First-principles data

[r²SCAN] rhombohedral Nb3W3Al2 (space group R32): density of states N(E) averaged over approximately EF ± 0.4 eV = 0.927 states/eV per atom
[r2SCAN+SOC] triclinic Mg2HfGa5 (space group P-1), Ga_i^{0}, simulation box of 32 atoms (remark: doubtful): density of states N(E) averaged over approximately EF ± 0.4 eV = 0.316 states/eV per atom
[rMS-RPBEl] tetragonal Mg3Ag12Al (space group P4/mmm), Al_Mg^{0} (site 2 of 2), simulation box of 32 atoms: density of states N(E) averaged over approximately EF ± 0.4 eV = 0.305 states/eV per atom
[HSE06] trigonal Ta3Nb4C2N5 (space group P3m1), S_N (site 1 of 5), doped with 20% sulfur: density of states N(E) averaged over approximately EF ± 0.4 eV = 0.275 states/eV per atom
[HSEsol] ScTi2Ru3 (space group P4/mmm), neutral Ru vacancy (next to 6 Ru and 8 Ti), 54-atom cell: density of states N(E) averaged over approximately EF ± 0.4 eV = 0.308 states/eV per atom
[PBEsol] Ti2Ru3IrAl2 (space group P4/mmm), neutral Ru-on-Ti antisite, 32-atom cell: density of states N(E) averaged over approximately EF ± 0.4 eV = 0.388 states/eV per atom
[r²SCAN] trigonal Co3Pt4Cu5 (space group P3m1), -1.5% [11-20] uniaxial strain: density of states N(E) averaged over approximately EF ± 0.4 eV = 0.639 states/eV per atom, spin polarization P close to the Fermi level = -30.06 %, maximum atom-resolved spin moment = 2.097 Bohr magnetons, E(ε) − E(0) = 2.736 meV atom⁻¹, uniaxial normal stress (compression negative) = -4.714 GPa
[r2SCAN+SOC] Ta3Ti2VC6 (space group P-1): density of states N(E) averaged over approximately EF ± 0.4 eV = 0.344 states/eV per atom
[PBEsol] tetragonal TaCuGa2 (space group P4/mmm), Mo_Ta, 1-in-8 replacement: density of states N(E) averaged over approximately EF ± 0.4 eV = 0.301 states/eV per atom
[r2SCAN+SOC] orthorhombic Ca4Cu3Al (space group Pmm2): density of states N(E) averaged over approximately EF ± 0.4 eV = 0.627 states/eV per atom
[HSE06] Ti2CoIrGe2 (space group Pmc21): density of states N(E) averaged over approximately EF ± 0.4 eV = 0.501 states/eV per atom
[LAK] orthorhombic Ag2FeBr4 (space group Cmmm): density of states N(E) averaged over approximately EF ± 0.4 eV = 0.354 states/eV per atom, spin polarization P close to the Fermi level = -99.99 %, maximum atom-resolved spin moment = 3.618 Bohr magnetons
[AM05] orthorhombic HfZr2ZnO (space group Cmc21): density of states N(E) averaged over approximately EF ± 0.4 eV = 0.680 states/eV per atom
[HSE06] auricupride (AuCu3), In_Au, 1-in-8 replacement: density of states N(E) averaged over approximately EF ± 0.4 eV = 0.245 states/eV per atom
[HSE06] orthorhombic Pt3Ir2Al (space group Cmmm): density of states N(E) averaged over approximately EF ± 0.4 eV = 0.730 states/eV per atom
[r²SCAN] tetragonal VPd5Au2 (space group I4/mmm), v_V^{0}, simulation box of 32 atoms (remark: doubtful: a missing or small moment may come from starting with too little spin, or none): density of states N(E) averaged over approximately EF ± 0.4 eV = 0.807 states/eV per atom
[TASK] orthorhombic Ba2Pt2SnSbGe4 (space group Amm2) (remark: doubtful: the average over energy may be far from the value at the Fermi level itself, and can even change the other way): density of states N(E) averaged over approximately EF ± 0.4 eV = 0.301 states/eV per atom
[rVV10] monoclinic Hf2TaWS4Se4 (space group C2/m): density of states N(E) averaged over approximately EF ± 0.4 eV = 0.486 states/eV per atom, Voigt–Reuss–Hill shear modulus = 27.40 GPa, modulus of elasticity (Hill average) = 67.45 GPa, ν (Hill average) = 0.231
[r2SCAN+SOC] tetragonal CuO (space group P42/mmc): density of states N(E) averaged over approximately EF ± 0.4 eV = 0.569 states/eV per atom
[HSE03] monoclinic Ta2WMo2Si3 (space group C2/c), Ti_Ta, 1-in-8 replacement: density of states N(E) averaged over approximately EF ± 0.4 eV = 0.402 states/eV per atom
[HSE06] tetragonal AgCuAl4 (space group P4/mcc), lattice parameters set to IrCuAl4 values: density of states N(E) averaged over approximately EF ± 0.4 eV = 0.301 states/eV per atom
[optPBE-vdW] tetragonal Pt2Al (space group I4/mmm): density of states N(E) averaged over approximately EF ± 0.4 eV = 0.362 states/eV per atom, Voigt–Reuss–Hill shear modulus = 53.64 GPa, modulus of elasticity (Hill average) = 147.2 GPa, second-order elastic constant C11 = 290.5 GPa, second-order elastic constant C12 = 115.4 GPa, second-order elastic constant C13 = 171.2 GPa
[HISS] orthorhombic BaCa3ZnAg (space group Imm2): density of states N(E) averaged over approximately EF ± 0.4 eV = 0.736 states/eV per atom, excess enthalpy over a mechanical mixture of P4mm BaCa3Zn2 and P4mm BaCa3Ag2 = 6.392 meV atom⁻¹
[r2SCAN+SOC] MoWRh4Cu2 (space group Cmmm): density of states N(E) averaged over approximately EF ± 0.4 eV = 0.508 states/eV per atom, excess enthalpy over a mechanical mixture of I4/mmm WRh2Cu and I4/mmm MoRh2Cu = 0.072 meV atom⁻¹
[r²SCAN] hexagonal In2Sb (space group P63/mmc): density of states N(E) averaged over approximately EF ± 0.4 eV = 0.356 states/eV per atom
[r²SCAN] monoclinic ZrTe3 (space group P21/m), P_Te (site 3 of 3), 1-in-24 replacement: density of states N(E) averaged over approximately EF ± 0.4 eV = 0.286 states/eV per atom
[LDA] cubic IrRhIn2 (space group Fm-3m), Au_Ir, 1-in-8 replacement: density of states N(E) averaged over approximately EF ± 0.4 eV = 0.549 states/eV per atom
[HISS] trigonal Zr3W3Al2C4 (space group P3m1): density of states N(E) averaged over approximately EF ± 0.4 eV = 0.323 states/eV per atom
[WC] monoclinic NbMoAs2 (space group C2), (3+3) SL: density of states N(E) averaged over approximately EF ± 0.4 eV = 0.533 states/eV per atom
[r²SCAN] tetragonal Mn3Pb (space group P4mm): density of states N(E) averaged over approximately EF ± 0.4 eV = 0.715 states/eV per atom, Voigt–Reuss–Hill shear modulus = 37.70 GPa, modulus of elasticity (Hill average) = 92.90 GPa, second-order elastic constant C11 = 102.5 GPa, second-order elastic constant C12 = 41.46 GPa, second-order elastic constant C13 = 41.09 GPa
[PBEsol] tetragonal Ba2Zn7Al (space group P-4m2), Au_Zn (site 4 of 5), doped with 14.3% gold: density of states N(E) averaged over approximately EF ± 0.4 eV = 0.603 states/eV per atom
[PBEsol] cubic MgRh3B (space group Pm-3m): density of states N(E) averaged over approximately EF ± 0.4 eV = 0.807 states/eV per atom, Voigt–Reuss–Hill shear modulus = 108.3 GPa, modulus of elasticity (Hill average) = 274.8 GPa, second-order elastic constant C11 = 421.7 GPa, second-order elastic constant C12 = 86.75 GPa, second-order elastic constant C44 = 80.27 GPa